First-principles data

Calculations on Pr2SiO4(CN2) in P-1 with r2SCAN yield an rms displacement u_rms of C along [100] at T = 298 K of 0.075 Å, a C rms displacement from equilibrium along b, ⟨u_b²⟩^(1/2), at 298 K of 0.085 Å, a u_rms,∥c(C, 298 K) of 0.118 Å, an rms displacement u_rms of O along [100] at T = 298 K of 0.084 Å, an O rms displacement from equilibrium along b, ⟨u_b²⟩^(1/2), at 298 K of 0.092 Å and a u_rms,∥c(O, 298 K) of 0.084 Å.
With r2SCAN, we obtain for Gd₂OSe₂ in Pnma an rms displacement u_rms of Se along [100] at T = 298 K of 0.099 Å, a Se rms displacement from equilibrium along b, ⟨u_b²⟩^(1/2), at 298 K of 0.090 Å and a u_rms,∥c(Se, 298 K) of 0.086 Å.
With r2SCAN, we obtain for CdBeSe₂ in Pmc2₁ an rms displacement u_rms of Cd along [100] at T = 298 K of 0.123 Å, a Cd rms displacement from equilibrium along b, ⟨u_b²⟩^(1/2), at 298 K of 0.117 Å, a u_rms,∥c(Cd, 298 K) of 0.117 Å, an rms displacement u_rms of Be along [100] at T = 298 K of 0.115 Å, a Be rms displacement from equilibrium along b, ⟨u_b²⟩^(1/2), at 298 K of 0.110 Å and a u_rms,∥c(Be, 298 K) of 0.106 Å.
With r2SCAN+U, we obtain for CaFe₂Ti₂(PO₄)₆ in R3 a u_rms,∥c(P, 298 K) of 0.072 Å, a u_rms,⊥c(P, 298 K) of 0.069 Å, a u_rms,∥c(O, 298 K) of 0.104 Å and a u_rms,⊥c(O, 298 K) of 0.100 Å.
Calculations on BaGd₂PtO₅ in P4/mbm with r2SCAN yield a u_rms,∥c(Ba, 298 K) of 0.096 Å, a u_rms,⊥c(Ba, 298 K) of 0.083 Å, a u_rms,∥c(Gd, 298 K) of 0.069 Å, a u_rms,⊥c(Gd, 298 K) of 0.066 Å, a u_rms,∥c(Pt, 298 K) of 0.051 Å and a u_rms,⊥c(Pt, 298 K) of 0.062 Å.
Calculations on ordered CdTe₀.₅Se₀.₅ in I-42d with r2SCAN+rVV10 yield a u_rms,∥c(Cd, 298 K) of 0.152 Å, a u_rms,⊥c(Cd, 298 K) of 0.154 Å, a u_rms,∥c(Te, 298 K) of 0.133 Å, a u_rms,⊥c(Te, 298 K) of 0.133 Å, a u_rms,∥c(Se, 298 K) of 0.128 Å and a u_rms,⊥c(Se, 298 K) of 0.133 Å.
Calculations on LaCoGe₂ in Cmcm with r2SCAN yield an rms displacement u_rms of Ge along [100] at T = 298 K of 0.096 Å, a Ge rms displacement from equilibrium along b, ⟨u_b²⟩^(1/2), at 298 K of 0.077 Å and a u_rms,∥c(Ge, 298 K) of 0.080 Å.
With r2SCAN, we obtain for LuPt₂Si₂ in P4/nmm a u_rms,∥c(Lu, 298 K) of 0.089 Å, a u_rms,⊥c(Lu, 298 K) of 0.082 Å, a u_rms,∥c(Pt, 298 K) of 0.086 Å, a u_rms,⊥c(Pt, 298 K) of 0.077 Å, a u_rms,∥c(Si, 298 K) of 0.076 Å and a u_rms,⊥c(Si, 298 K) of 0.081 Å.
With r2SCAN+U, we obtain for MnB₂S₄O₁₆ in P2₁/c an rms displacement u_rms of Mn along [100] at T = 298 K of 0.113 Å, a Mn rms displacement from equilibrium along b, ⟨u_b²⟩^(1/2), at 298 K of 0.106 Å, a u_rms,∥c(Mn, 298 K) of 0.100 Å, an rms displacement u_rms of B along [100] at T = 298 K of 0.108 Å, a B rms displacement from equilibrium along b, ⟨u_b²⟩^(1/2), at 298 K of 0.098 Å and a u_rms,∥c(B, 298 K) of 0.120 Å.
With r2SCAN+U, we obtain for CoMn₂TiO₆ in R3 a u_rms,∥c(O, 298 K) of 0.078 Å and a u_rms,⊥c(O, 298 K) of 0.072 Å.
Calculations on KNdW2O8 in C2/m with r2SCAN yield an rms displacement u_rms of W along [100] at T = 298 K of 0.069 Å, a W rms displacement from equilibrium along b, ⟨u_b²⟩^(1/2), at 298 K of 0.067 Å, a u_rms,∥c(W, 298 K) of 0.067 Å, an rms displacement u_rms of O along [100] at T = 298 K of 0.093 Å, an O rms displacement from equilibrium along b, ⟨u_b²⟩^(1/2), at 298 K of 0.092 Å and a u_rms,∥c(O, 298 K) of 0.091 Å.
Calculations on RhSnTe in P2₁/c with r2SCAN yield an rms displacement u_rms of Rh along [100] at T = 298 K of 0.067 Å, a Rh rms displacement from equilibrium along b, ⟨u_b²⟩^(1/2), at 298 K of 0.064 Å, a u_rms,∥c(Rh, 298 K) of 0.067 Å, an rms displacement u_rms of Sn along [100] at T = 298 K of 0.077 Å, a Sn rms displacement from equilibrium along b, ⟨u_b²⟩^(1/2), at 298 K of 0.075 Å and a u_rms,∥c(Sn, 298 K) of 0.075 Å.